Task: estimate the DFT (r2SCAN) result for Ca2Au3InAl4 in No. 115.
Answer: C11 121 GPa, C12 46.5 GPa, C13 71.4 GPa, C33 121 GPa, C44 31.1 GPa and C66 28.2 GPa

Task: estimate the r²SCAN+rVV10 result for K2Li2PaTe4 in No. 12.
Answer: electron effective mass along the b axis 2.8 m₀ and electron effective mass at 7° from the c axis 20 m₀

Q: What does PET-OMat-S (machine-learned potential) give for FeGa2Al6 in No. 189?
A: The softest optical mode frequency at q = 0 (negative if unstable) is 78.34 1/cm.

Q: What does DFT (r2SCAN) give for orthorhombic platinum monosilicide in No. 62 (+6.75% shear strain between [010] and [100]) (remark: without LO-TO splitting)?
A: The highest Γ-point phonon frequency is 418 1/cm.

Task: estimate the r²SCAN+rVV10 result for Ra2PoF2 in No. 139.
Answer: electron density-of-states effective mass 0.20 m₀, effective conduction band density of states (300 K) 2.3e+18 cm⁻³, energy separation between the two lowest conduction bands 0.98 eV, effective mass of a hole (m*_h) 0.76 m₀, hole DOS effective mass 7.5 m₀ and valence band effective density of states N_v at 300 K 5.1e+20 cm⁻³

Q: What does DFT (r2SCAN) give for a (001)-oriented surface of Na2Ti2Sb2O in No. 139 (top layer Na, then Sb)?
A: The μ_loc (topmost Ti atoms) is 0.53 μB.

Q: What does HSE06 with spin–orbit coupling give for the GaSb/Al0.0625Ga0.9375As0.3125Sb0.6875 heterojunction, pseudomorphic on GaSb(001)?
A: The CBO (Al0.0625Ga0.9375As0.3125Sb0.6875 relative to GaSb) is -0.244 eV, the VBO (GaSb relative to Al0.0625Ga0.9375As0.3125Sb0.6875) is 0.0598 eV, the calculated band gap of GaSb is 0.589 eV and the calculated band gap of Al0.0625Ga0.9375As0.3125Sb0.6875 is 0.405 eV.

Task: estimate the DFT (r2SCAN) result for Zr4SiAs in P4/mcc.
Answer: mean Zr Bader volume 18.5 Å^3, mean Si Bader volume 21.7 Å^3 and mean As Bader volume 21.9 Å^3